Ca2AlGeP (P21/m) by r2SCAN (remark: without LO-TO splitting) -> highest zone-center phonon frequency 378 cm⁻¹
CuSbSn2 (R3m) by PET-OMAD-S (machine-learned potential) -> formation energy 0.1 eV per atom
Mn2ScO4 (Imma) by r2SCAN -> density 4.47 g/cm³, energy above competing phases 41 meV/atom, cohesive energy 5.77 eV/atom
Ag3AuSe2 (I4132), cadmium-for-silver substitution (Cd_Ag), growth conditions most conducive to defect formation by r²SCAN with HSE06 band edges -> formation energy with Fermi level at valence band top (charge +1) 0.09 eV, formation energy with Fermi level at valence band top (charge 0) 0.97 eV
rhombohedral lanthanum aluminate (R-3c), vacancy–silicon complex (Vac_O–Si_Al) by HSE06 -> net spin moment (charge +3) 0 μB, net spin moment (charge +2) 1 μB, net spin moment (charge +1) 0 μB
ordered In0.5Sc0.5N (P-3m1), 25% unlike-species pairs, P-3m1 ordering by SevenNet-0 (machine-learned potential) -> energy relative to the P-3m1 order with 50% unlike pairs -13.85 meV/atom
rhombohedral BaTiO3 (R3m), Cu on Ti's site, in the growth that favours it most by r²SCAN with HSE06 band edges (remark: further charges may be stable) -> formation energy with Fermi level in mid gap 0.22 eV
AsCdGaS (R3m), indium-for-cadmium substitution (In_Cd), growth conditions most conducive to defect formation by r²SCAN with HSE06 band edges -> formation energy with Fermi level at valence band top (charge +1) -0.83 eV, formation energy with Fermi level at valence band top (charge 0) 0.55 eV
magnesium tantalate (Pbcn), titanium-for-tantalum substitution (Ti_Ta) by r²SCAN with HSE06 band edges -> transition level above valence band (+3/+2) 0.15 eV, transition level below conduction band (+3/+2) 5.61 eV, transition level above valence band (0/-1) 1.18 eV, transition level below conduction band (0/-1) 4.58 eV, transition level above valence band (-1/-2) 5.35 eV, transition level below conduction band (-1/-2) 0.41 eV
BP2Ru3Sc3 (P-62m) by r2SCAN -> resistivity at 300 K of a square wire 8 nm wide in r2SCAN, with any correction for spin-orbit coupling 20.2 μΩ cm, Drude lifetime of the electrons at 300 K in r2SCAN, with any correction for spin-orbit coupling 18.6 fs, phonon-limited resistivity at 77 K by Ziman's formula in r2SCAN, with any correction for spin-orbit coupling 4.13 μΩ cm, plasma energy in r2SCAN, with any correction for spin-orbit coupling 2.66 eV, rise of the phonon-limited resistivity with temperature at 300 K in r2SCAN, with any correction for spin-orbit coupling 0.400 % per K, ratio of the highest to the lowest resistivity by direction in r2SCAN, with any correction for spin-orbit coupling 14.17
strontium zinc tungstate (P21/c) by r2SCAN -> formation energy -2.7 eV per atom
anatase TiO2 (I41/amd), Ca on Ti's site, in the growth that favours it most by r²SCAN with HSE06 band edges (remark: further charges may be stable) -> formation energy with Fermi level at valence band top (charge +2) 2.97 eV, formation energy with Fermi level at valence band top (charge -2) 6.85 eV
GaNV2 (R3m) by r2SCAN -> net magnetic moment 0.0 μB per atom
Cl5FRb2Ru (I4mm) by r²SCAN+rVV10 -> formation energy -1.7 eV per atom
Al2BiS4 (P4/nnc) by r²SCAN shifted to the HSE06 gap + spin-orbit coupling -> refractive index at 589 nm (across c) 2.81, refractive index at 589 nm (along c) 2.78
AgBrI (P-1) by r²SCAN+rVV10 -> mean Bader basin volume (Ag) 20.1 Å³, mean Bader basin volume (I) 39.8 Å³, mean Bader basin volume (Br) 30.9 Å³
Cs2TcBr4Cl2 (C2/m) by r²SCAN+rVV10 -> electron mass (along a) 8.4 m_e, electron mass (along b) 16 m_e
PdZn15 (P-6m2) by r2SCAN -> electrons per atom (filled shells, Pd 4d) 9.6, band centre from the Fermi level (filled shells, Pd 4d) -3.72 eV, electrons per atom (filled shells, Zn 3d) 10, band centre from the Fermi level (filled shells, Zn 3d) -8.10 eV
KSbCl4 (P2/c) by DD-r²SCANH with spin-orbit coupling -> excess of the least direct gap over the band gap by DD-r2SCANH 0.17 eV
Bi2GeS4 (R-3m), vacant bismuth site (Vac_Bi), growth conditions most conducive to defect formation by r²SCAN+rVV10 with HSE06 band edges (remark: further charges may be stable; By its imaginary polar vibration the perfect crystal would distort at 0 K, and these numbers are for the undistorted form) -> formation energy with Fermi level at valence band top (charge +3) 0.39 eV, formation energy with Fermi level at valence band top (charge +2) 0.80 eV, formation energy with Fermi level at valence band top (charge +1) 1.25 eV, formation energy with Fermi level at valence band top (charge 0) 2.41 eV, formation energy with Fermi level at valence band top (charge -3) 2.52 eV
AgBa2N (R3m) by r²SCAN+rVV10 -> formation energy -0.4 eV per atom
Mn5O12Sn (C2/m), T = 600 K by r²SCAN+U+rVV10 -> lattice thermal conductivity 18 W/(m K), isotopically pure lattice thermal conductivity 18 W/(m K), lattice thermal conductivity in 100 nm grains 14 W/(m K), lattice thermal diffusivity 5.2 mm²/s, isochoric heat capacity 3.46 MJ/(m³ K), heat capacity weighted anharmonic linewidth percent of frequency 1.6
Na3S6U2V (C2/m) by r2SCAN -> electron density of states mass 16 m_e, effective density of conduction states at 300 K 1.6e+21 per cm³, distance to the next conduction band of its spin 0.00 eV, hole mass 7.4 m_e, hole density of states mass 6.4 m_e, effective density of valence states at 300 K 4e+20 per cm³
calcium tungstate (C2/c), zinc-for-tungsten substitution (Zn_W), substituted fraction x = 1/4 by AK13 -> calculated gap between filled and empty levels 2.045 eV
SSc2Sn (R-3m) by r2SCAN -> permittivity at 633 nm (ε1) -3.8, permittivity at 633 nm (ε2) 17
CoTi2V2 (I4/mmm) by r2SCAN -> unscreened plasma energy of free electrons 4.05 eV, least unscreened plasma energy over polarisations 2.08 eV, lowest plasmon 16.48 eV, plasmonic quality −ε1/ε2 at 633 nm 0.03, sunlight absorbed by an opaque piece 40 %, daylight through a 10 nm film 19 %
GdNi2Ga (Pmma) by r2SCAN (remark: the magnetic order is undecided) -> net magnetic moment 0.0 μB per atom
ZrMo2O8 (P-3m1) by r²SCAN+D3(BJ) (remark: without LO-TO splitting) -> highest zone-center phonon frequency 1020 cm⁻¹
CaMgSn (P4/nmm) by r2SCAN -> energy above hull 24 meV/atom, cohesive energy 2.98 eV/atom, density 3.69 g/cm³, formation energy with spin-orbit coupling -0.627 eV/atom
AlBa2Ge3 (Pmm2) by r2SCAN -> plasma frequency 3.67 eV, rms Fermi velocity 5.68 ×10⁵ m/s, resistivity times mean free path 21.7 ×10⁻¹⁶ Ω m², lowest plasma frequency 2.14 eV, highest plasma frequency 4.57 eV, resistivity times mean free path along best axis 14.3 ×10⁻¹⁶ Ω m²
Au3NbSeS2Te (Cm) by PBEsol (remark: doubtful) -> static dielectric constant 10
AsMg4Pd3 (R-3m) by r2SCAN (remark: metallic, and in good metals electrons carry most of the heat) -> bulk over shear modulus 4.34, longitudinal sound speed 4.24 km/s, transverse sound speed 1.78 km/s, mean sound speed 2.01 km/s, Debye temperature 235 K, minimum lattice thermal conductivity 0.67 W/(m K)